DFT results

## monoclinic Bi2W3O10(TeO3)2 [C2/c], at 600 K
r2SCAN results
frequency ω at which the normalized cumulative κ_L reaches 50%: 48 cm^-1
frequency ω at which the normalized cumulative κ_L reaches 90%: 462 cm^-1

## trigonal SrMnRhO6 [P312], at 300 K
r2SCAN results
frequency ω at which the normalized cumulative κ_L reaches 50%: 75 cm^-1
frequency ω at which the normalized cumulative κ_L reaches 90%: 265 cm^-1

## α-AgAlO2, at 300 K
r2SCAN results
frequency ω at which the normalized cumulative κ_L reaches 50%: 121 cm^-1
frequency ω at which the normalized cumulative κ_L reaches 90%: 379 cm^-1

## ε-VO(PO4) [Cc], at 300 K
r2SCAN results
frequency ω at which the normalized cumulative κ_L reaches 50%: 72 cm^-1
frequency ω at which the normalized cumulative κ_L reaches 90%: 281 cm^-1